According to r2SCAN, MnCrB4 (Immm) has a Cr 3d partial density of states at the Fermi level per eV per Cr atom of 0.73, a Mn 3d partial density of states at the Fermi level per eV per Mn atom of 0.46 and a B 2p partial density of states at the Fermi level per eV per B atom of 0.10.
According to r2SCAN, YbH2 (ytterbium dihydride) (P6_3/mmc) has a bulk-to-shear modulus ratio of 1.58, a compressional wave velocity of 3.60 km/s, a shear wave velocity of 2.11 km/s, a vm of 2.33 km/s, a Debye temperature θD of 318 K and a κ_min of 0.91 W m⁻¹ K⁻¹.
According to PBEsol+D3, CdCaOSe (P6_3mc) has an atomic volume of 20 Å³ per atom.
At the r2SCAN level, PtIr2Ca2 (Immm) shows a Drude plasma frequency of 5.81 eV, a √⟨v_F²⟩ of 8.45 ×10⁵ m/s, a product of resistivity and mean free path of 12.8 ×10⁻¹⁶ Ω m², a lowest Drude plasma frequency of 1.53 eV, an ωp,max of 7.92 eV and a figure of merit ρλ along the optimal transport axis of 7.01 ×10⁻¹⁶ Ω m².
At the r2SCAN and r2SCAN+rVV10 level, ordered Mg0.5Cd0.5Te (I-42d) (remark: signs depend on the cell's orientation) shows an ionic contribution to the Pockels coefficient r63 of -0.73 pm/V and an ionic contribution to the Pockels coefficient r41 of -0.44 pm/V.
At the r2SCAN level, Co3Ge (Pm-3m) shows a per-atom electron population of the occupied Co(3d) states of 7.8, a centroid of the occupied Co 3d PDOS (EF = 0) of -2.78 eV, a per-atom electron population of the occupied Ge(4s) states of 1.5, a centroid of the occupied Ge 4s PDOS (EF = 0) of -10.16 eV, a per-atom electron population of the occupied Ge(4p) states of 3.2 and a centroid of the occupied Ge 4p PDOS (EF = 0) of -4.97 eV.
At the r2SCAN level, Rh3IrGe4 (Pm) shows a real permittivity ε′ at 633 nm of 13 and an imaginary permittivity ε″ at 633 nm of 18.
At the HSE06 with spin–orbit coupling level, electrons in Na2CuP (Cmcm) shows a largest ratio of power factor to scattering time at 300 K with a thermopower of at least 100 μV/K in magnitude of 4.7 ×10¹⁰ W/(m K² s) and a largest ratio of power factor to scattering time at 600 K with a thermopower of at least 100 μV/K in magnitude of 28 ×10¹⁰ W/(m K² s).
At the r2SCAN level, PtLaSr2O6 (P2_1/c) shows a principal EFG component Vzz at the Sr site of -4.30 ×10²¹ V/m², an electric field gradient asymmetry η at the strontium nucleus of 0.40, a Sr quadrupolar coupling constant CQ (absolute value) of 31.7 MHz, a highest pure quadrupole resonance frequency of strontium of 5.22 MHz, a principal EFG component Vzz at the La site of 4.67 ×10²¹ V/m² and an electric field gradient asymmetry η at the lanthanum nucleus of 0.49.
According to PBEsol, Bi2CaLi2Na2 (R-3m) has a heat of formation of -0.6 eV/atom.
According to r2SCAN+U, U6O11 (Cm) has an atomic volume of 15 Å³ per atom.
At the WC level, Ni3PdPtFe5 (Amm2) shows an electronic density of states near the Fermi level (within about 0.2 eV) of 0.589 states/eV per atom, a spin polarization around the Fermi energy of -48.30 % and a maximum local spin moment of 2.775 μ_B.